First-principles data

Within r2SCAN+U, MnHf(SO₄)₃ (#161) is found to have a C_v(50 K) of 68 J/(mol K), a C_v(100 K) of 136 J/(mol K), a C_v(200 K) of 219 J/(mol K), a C_v(298 K) of 274 J/(mol K), a C_v(600 K) of 360 J/(mol K) and a C_v(1000 K) of 398 J/(mol K).
Cu₂BeGeTe₄ (#82) was studied in r2SCAN+rVV10, where its C_v(50 K) equals 72.8 J/(mol K), its C_v(100 K) equals 130.4 J/(mol K), its C_v(200 K) equals 172.0 J/(mol K), its C_v(298 K) equals 185.6 J/(mol K), its C_v(600 K) equals 196.0 J/(mol K) and its C_v(1000 K) equals 198.4 J/(mol K).
beryllium phosphorus nitride (BeP2N4) (#148) was studied in DFT-r2SCAN, where its C_v(50 K) equals 2.1 J/(mol K), its C_v(100 K) equals 14.0 J/(mol K), its C_v(200 K) equals 52.5 J/(mol K), its C_v(298 K) equals 86.1 J/(mol K), its C_v(600 K) equals 140.0 J/(mol K) and its C_v(1000 K) equals 160.3 J/(mol K).
rubidium hydrogen sulfate (RbHSO4) (#14) was studied in DFT-r2SCAN, where its C_v(50 K) equals 43.4 J/(mol K), its C_v(100 K) equals 64.4 J/(mol K), its C_v(200 K) equals 88.2 J/(mol K), its C_v(298 K) equals 106.4 J/(mol K), its C_v(600 K) equals 140.0 J/(mol K) and its C_v(1000 K) equals 156.8 J/(mol K).
Within r2SCAN+rVV10, Rb₂Pb₃I₈ (#12) is found to have a C_v(50 K) of 246 J/(mol K), a C_v(100 K) of 300 J/(mol K), a C_v(200 K) of 318 J/(mol K), a C_v(298 K) of 321 J/(mol K), a C_v(600 K) of 324 J/(mol K) and a C_v(1000 K) of 324 J/(mol K).
BaAg₂SiSe₃S (#1) was studied in r2SCAN+rVV10, where its C_v(50 K) equals 88.8 J/(mol K), its C_v(100 K) equals 137.6 J/(mol K), its C_v(200 K) equals 173.6 J/(mol K), its C_v(298 K) equals 186.4 J/(mol K), its C_v(600 K) equals 196.0 J/(mol K) and its C_v(1000 K) equals 198.4 J/(mol K).
Within DFT-r2SCAN, Ag₂CdZn₃Ga₂S₈ (#1) is found to have a C_v(50 K) of 117 J/(mol K), a C_v(100 K) of 221 J/(mol K), a C_v(200 K) of 328 J/(mol K), a C_v(298 K) of 363 J/(mol K), a C_v(600 K) of 389 J/(mol K) and a C_v(1000 K) of 395 J/(mol K).
Within DFT-r2SCAN, OsSbSe (P21/c) is found to have a C_v(50 K) of 16.5 J/(mol K), a C_v(100 K) of 44.7 J/(mol K), a C_v(200 K) of 64.8 J/(mol K), a C_v(298 K) of 69.9 J/(mol K), a C_v(600 K) of 73.5 J/(mol K) and a C_v(1000 K) of 74.4 J/(mol K).
Sr₅SnSe₆ (#12) was studied in r2SCAN+rVV10, where its C_v(50 K) equals 138 J/(mol K), its C_v(100 K) equals 238 J/(mol K), its C_v(200 K) equals 282 J/(mol K), its C_v(298 K) equals 292 J/(mol K), its C_v(600 K) equals 298 J/(mol K) and its C_v(1000 K) equals 299 J/(mol K).
Within DFT-r2SCAN, Mn₂Ga₅ (#127) is found to have a C_v(50 K) of 47.6 J/(mol K), a C_v(100 K) of 113.4 J/(mol K), a C_v(200 K) of 154.7 J/(mol K), a C_v(298 K) of 165.2 J/(mol K), a C_v(600 K) of 172.2 J/(mol K) and a C_v(1000 K) of 173.6 J/(mol K).
Within DFT-r2SCAN, RbGaH₂AsO₄F₃ (#15) is found to have a C_v(50 K) of 53 J/(mol K), a C_v(100 K) of 106 J/(mol K), a C_v(200 K) of 170 J/(mol K), a C_v(298 K) of 206 J/(mol K), a C_v(600 K) of 254 J/(mol K) and a C_v(1000 K) of 275 J/(mol K).
CaRh₂O₄ (#227) was studied in DFT-r2SCAN, where its C_v(50 K) equals 14.7 J/(mol K), its C_v(100 K) equals 44.8 J/(mol K), its C_v(200 K) equals 99.4 J/(mol K), its C_v(298 K) equals 130.9 J/(mol K), its C_v(600 K) equals 161.7 J/(mol K) and its C_v(1000 K) equals 169.4 J/(mol K).
Within DFT-r2SCAN, ZrAsO₄ (#8) is found to have a C_v(50 K) of 18.0 J/(mol K), a C_v(100 K) of 49.2 J/(mol K), a C_v(200 K) of 89.4 J/(mol K), a C_v(298 K) of 111.0 J/(mol K), a C_v(600 K) of 136.2 J/(mol K) and a C_v(1000 K) of 144.6 J/(mol K).
Within r2SCAN+rVV10, CsSmMnSe₃ (#63) is found to have a C_v(50 K) of 68.4 J/(mol K), a C_v(100 K) of 114.0 J/(mol K), a C_v(200 K) of 138.6 J/(mol K), a C_v(298 K) of 144.6 J/(mol K), a C_v(600 K) of 148.2 J/(mol K) and a C_v(1000 K) of 149.4 J/(mol K).
Within r2SCAN+U, BaMoSbO6 (P312) is found to have a C_v(50 K) of 37.8 J/(mol K), a C_v(100 K) of 77.4 J/(mol K), a C_v(200 K) of 135.9 J/(mol K), a C_v(298 K) of 170.1 J/(mol K), a C_v(600 K) of 207.9 J/(mol K) and a C_v(1000 K) of 217.8 J/(mol K).
Na₂Ge₃P₃ (#12) was studied in DFT-r2SCAN, where its C_v(50 K) equals 52.0 J/(mol K), its C_v(100 K) equals 110.4 J/(mol K), its C_v(200 K) equals 163.2 J/(mol K), its C_v(298 K) equals 181.6 J/(mol K), its C_v(600 K) equals 194.4 J/(mol K) and its C_v(1000 K) equals 197.6 J/(mol K).
Fe2O3 (Ia-3) was studied in r2SCAN+U, where its C_v(50 K) equals 7.5 J/(mol K), its C_v(100 K) equals 32.5 J/(mol K), its C_v(200 K) equals 75.0 J/(mol K), its C_v(298 K) equals 96.0 J/(mol K), its C_v(600 K) equals 116.0 J/(mol K) and its C_v(1000 K) equals 121.5 J/(mol K). Measurements on Fe2O3 (R-3c) find a heat capacity of 103.9 J/(mol K) (298.15 K).
diaspore-type gallium oxyhydroxide (GaO(OH)) was studied in DFT-r2SCAN, where its C_v(50 K) equals 4.8 J/(mol K), its C_v(100 K) equals 18.4 J/(mol K), its C_v(200 K) equals 43.6 J/(mol K), its C_v(298 K) equals 58.8 J/(mol K), its C_v(600 K) equals 79.2 J/(mol K) and its C_v(1000 K) equals 88.4 J/(mol K).
chenite Pb₄Cu(SO₄)₂(OH)₆ was studied in DFT-r2SCAN, where its C_v(50 K) equals 130 J/(mol K), its C_v(100 K) equals 227 J/(mol K), its C_v(200 K) equals 354 J/(mol K), its C_v(298 K) equals 435 J/(mol K), its C_v(600 K) equals 554 J/(mol K) and its C_v(1000 K) equals 602 J/(mol K).
Within DFT-r2SCAN, LuBiO₂ (#166) is found to have a C_v(50 K) of 29.2 J/(mol K), a C_v(100 K) of 49.6 J/(mol K), a C_v(200 K) of 75.2 J/(mol K), a C_v(298 K) of 86.4 J/(mol K), a C_v(600 K) of 96.0 J/(mol K) and a C_v(1000 K) of 98.4 J/(mol K).
Within r2SCAN+rVV10, BiSiTe₃ (#148) is found to have a C_v(50 K) of 64.0 J/(mol K), a C_v(100 K) of 92.5 J/(mol K), a C_v(200 K) of 111.5 J/(mol K), a C_v(298 K) of 118.0 J/(mol K), a C_v(600 K) of 123.0 J/(mol K) and a C_v(1000 K) of 124.0 J/(mol K).
C₁₄H₁₄CoN₂O₈ (#2) was studied in r2SCAN+rVV10, where its C_v(50 K) equals 66 J/(mol K), its C_v(100 K) equals 156 J/(mol K), its C_v(200 K) equals 285 J/(mol K), its C_v(298 K) equals 390 J/(mol K), its C_v(600 K) equals 628 J/(mol K) and its C_v(1000 K) equals 776 J/(mol K).
1T-HfS2 (P-3m1) was studied in r2SCAN+rVV10, where its C_v(50 K) equals 16.8 J/(mol K), its C_v(100 K) equals 37.2 J/(mol K), its C_v(200 K) equals 60.0 J/(mol K), its C_v(298 K) equals 67.5 J/(mol K), its C_v(600 K) equals 72.9 J/(mol K) and its C_v(1000 K) equals 74.1 J/(mol K).
Within DFT-r2SCAN, Li₂CeP₂ (#164) is found to have a C_v(50 K) of 17.0 J/(mol K), a C_v(100 K) of 53.0 J/(mol K), a C_v(200 K) of 95.5 J/(mol K), a C_v(298 K) of 110.0 J/(mol K), a C_v(600 K) of 121.0 J/(mol K) and a C_v(1000 K) of 123.5 J/(mol K).
Within DFT-r2SCAN, ordered Sr₀.₅Ca₁.₅Ge (#26) is found to have a C_v(50 K) of 28.5 J/(mol K), a C_v(100 K) of 54.6 J/(mol K), a C_v(200 K) of 68.7 J/(mol K), a C_v(298 K) of 72.0 J/(mol K), a C_v(600 K) of 74.1 J/(mol K) and a C_v(1000 K) of 74.7 J/(mol K).
AgMnCrS4 (Imma) was studied in DFT-r2SCAN, where its C_v(50 K) equals 32.2 J/(mol K), its C_v(100 K) equals 82.6 J/(mol K), its C_v(200 K) equals 137.9 J/(mol K), its C_v(298 K) equals 156.1 J/(mol K), its C_v(600 K) equals 169.4 J/(mol K) and its C_v(1000 K) equals 172.9 J/(mol K).
Within DFT-r2SCAN, SrZnPF (#129) is found to have a C_v(50 K) of 23.6 J/(mol K), a C_v(100 K) of 56.0 J/(mol K), a C_v(200 K) of 83.6 J/(mol K), a C_v(298 K) of 92.0 J/(mol K), a C_v(600 K) of 97.6 J/(mol K) and a C_v(1000 K) of 99.2 J/(mol K).
MgZn₂BeO₄ (#121) was studied in DFT-r2SCAN, where its C_v(50 K) equals 16.8 J/(mol K), its C_v(100 K) equals 48.8 J/(mol K), its C_v(200 K) equals 105.6 J/(mol K), its C_v(298 K) equals 142.4 J/(mol K), its C_v(600 K) equals 181.6 J/(mol K) and its C_v(1000 K) equals 192.8 J/(mol K).
Within r2SCAN+rVV10, BiMnSe₂Br (#62) is found to have a C_v(50 K) of 58.5 J/(mol K), a C_v(100 K) of 97.5 J/(mol K), a C_v(200 K) of 116.5 J/(mol K), a C_v(298 K) of 121.0 J/(mol K), a C_v(600 K) of 124.0 J/(mol K) and a C_v(1000 K) of 124.5 J/(mol K).
Hg₃AsSe₄Br (#186) was studied in r2SCAN+rVV10, where its C_v(50 K) equals 117.0 J/(mol K), its C_v(100 K) equals 174.6 J/(mol K), its C_v(200 K) equals 208.8 J/(mol K), its C_v(298 K) equals 216.9 J/(mol K), its C_v(600 K) equals 222.3 J/(mol K) and its C_v(1000 K) equals 224.1 J/(mol K).
ordered ZrTe₀.₅S₁.₅ (#12) was studied in r2SCAN+rVV10, where its C_v(50 K) equals 18.9 J/(mol K), its C_v(100 K) equals 42.0 J/(mol K), its C_v(200 K) equals 62.7 J/(mol K), its C_v(298 K) equals 69.0 J/(mol K), its C_v(600 K) equals 73.2 J/(mol K) and its C_v(1000 K) equals 74.4 J/(mol K).
BaMn(AsO₄)₂ (#12) was studied in r2SCAN+U, where its C_v(50 K) equals 40 J/(mol K), its C_v(100 K) equals 94 J/(mol K), its C_v(200 K) equals 172 J/(mol K), its C_v(298 K) equals 216 J/(mol K), its C_v(600 K) equals 270 J/(mol K) and its C_v(1000 K) equals 288 J/(mol K).